{"compound": "NiAs₂O₆", "space_group": "P3̄1m, No. 162", "method": "PET-OMat-S (machine-learned potential)", "conventional cell volume [Å³]": 92.01, "number of atoms in the cell": 9}
{"compound": "Pb2HgS2Te", "space_group": "P3m1", "method": "r²SCAN", "unit cell volume [Å³]": 187.9, "number of atoms in the cell": 6}
{"compound": "Pb5SnS4Se2", "space_group": "P-3m1", "method": "r²SCAN", "volume of the unit cell [Å³]": 326.6, "number of formula units Z": 1}
{"compound": "V₄Au", "space_group": "I4/m, No. 87", "method": "SOGGA11", "volume of the conventional unit cell [Å³]": 146.9, "number of atoms in the cell": 10}
{"compound": "Cu₂CaGeS₂Se₂", "space_group": "C2, No. 5", "method": "MACE-MPA-0 (machine-learned potential)", "cell volume [Å³]": 359.1, "number of atoms in the cell": 16, "volume per atom [Å³]": 22.45}
{"compound": "NiAl₂", "space_group": "I4/mmm, No. 139", "method": "PBE", "volume of the conventional unit cell [Å³]": 81.09, "number of formula units Z": 2, "volume per atom [Å³]": 13.52}
{"compound": "xenotime YPO₄", "space_group": "I4₁/amd, No. 141", "method": "PBEsol", "unit-cell volume (24 atoms) [Å³]": 285.0}
{"compound": "YSc₂O₄", "space_group": "Cmcm, No. 63", "method": "r²SCAN", "cell volume V (Z = 4) [Å³]": 332.4, "volume per atom [Å³]": 11.87}
{"compound": "CaSc₂Ir₃", "space_group": "P4/mmm, No. 123", "method": "PBEsol", "unit cell volume (6 atoms) [Å³]": 102.6}
{"compound": "Ag₂Au₂In", "space_group": "C2/m, No. 12", "method": "r²SCAN", "volume of the conventional unit cell (20 atoms) [Å³]": 363.0}
{"compound": "antiperovskite Sr₃SnO", "method": "optB86b-vdW", "conventional cell volume (Z = 1) [Å³]": 134.2}
{"compound": "Sr₂OsO₆", "space_group": "P3̄, No. 147", "method": "LDA", "unit cell volume [Å³]": 108.2, "number of formula units Z": 1}
{"compound": "ZnTiF₆", "space_group": "R3̄, No. 148", "method": "PBEsol", "volume of the unit cell (hexagonal axes) [Å³]": 322.6, "number of formula units Z": 3}
{"compound": "SrGe₂O₅", "space_group": "P2₁2₁2₁, No. 19", "method": "r2SCAN+U", "volume of the unit cell [Å³]": 368.3, "number of atoms in the cell": 32, "volume per atom [Å³]": 11.51}
{"compound": "SnGe", "space_group": "Fmmm", "method": "PBE", "conventional cell volume (16 atoms) [Å³]": 383.8, "volume per atom [Å³]": 23.99}
{"compound": "Ba₈Mn₂As₂O₇", "space_group": "R3̄m, No. 166", "method": "r²SCAN", "volume of the conventional unit cell (hexagonal axes, Z = 3) [Å³]": 1258, "volume per atom [Å³]": 22.07}
{"compound": "TiIrO₄", "space_group": "Cmmm, No. 65", "method": "r²SCAN", "unit cell volume [Å³]": 1640, "number of formula units Z": 26}
{"compound": "Ba₂Au₆AlBi", "space_group": "R3̄m, No. 166", "method": "r²SCAN", "unit-cell volume (hexagonal axes) [Å³]": 1552, "number of atoms in the cell": 60}
{"compound": "Hf₂RuAu", "space_group": "Fm3̄m, No. 225", "method": "r2SCAN+D3(BJ)+SOC", "unit cell volume [Å³]": 286.3, "number of atoms in the cell": 16}
{"compound": "Mn₄Co₈Ga₃Si", "space_group": "R3̄m, No. 166", "method": "PBE", "unit cell volume (hexagonal axes) [Å³]": 553.4, "number of atoms in the cell": 48}
{"compound": "Pd₃C", "space_group": "R3̄c, No. 167", "method": "HSE06", "unit cell volume (hexagonal axes) [Å³]": 313.2, "number of formula units Z": 6}
{"compound": "W3VS2Se6", "space_group": "Pm", "method": "PBE+D3(BJ)", "unit cell volume [Å³]": 228.2, "number of atoms in the cell": 12, "volume per atom [Å³]": 19.01}
{"compound": "Mo5As4", "space_group": "I4/m", "method": "PBE", "conventional cell volume [Å³]": 308.2, "number of atoms in the cell": 18}
{"compound": "NiO", "space_group": "R-3m", "method": "HSE06", "cell volume V (hexagonal axes) [Å³]": 54.58, "number of atoms in the cell": 6, "volume per atom [Å³]": 9.097}
{"compound": "Na2WSe4", "space_group": "Pnma", "method": "r2SCAN+rVV10", "unit cell volume [Å³]": 807.2, "number of formula units Z": 4}
{"compound": "Fe2Co3Pd4", "space_group": "C2/m", "method": "EAM (force field)", "cell volume V [Å³]": 234.7, "number of atoms in the cell": 18}
{"compound": "antiperovskite Ca₃BiN", "method": "PBE", "volume of the unit cell (5 atoms) [Å³]": 118.5}
{"compound": "W₃B₂C₂", "space_group": "P6₃/mmc, No. 194", "method": "r²SCAN", "cell volume [Å³]": 140.4, "number of formula units Z": 2}
{"compound": "CsHS₂O₇", "space_group": "P1̄, No. 2", "method": "r²SCAN", "volume of the unit cell (22 atoms) [Å³]": 353.5}
{"compound": "Mg₃CdS₄", "space_group": "Pmn2₁, No. 31", "method": "HSE06", "unit cell volume [Å³]": 373.8, "number of formula units Z": 2, "volume per atom [Å³]": 23.36}
{"compound": "Zr₃HfN₄", "space_group": "Pmm2, No. 25", "method": "r2SCAN+D3(BJ)-ATM", "conventional cell volume [Å³]": 94.96, "number of formula units Z": 1}
{"compound": "MoCr₂Si₆", "space_group": "C222, No. 21", "method": "PBE", "unit cell volume (18 atoms) [Å³]": 225.9}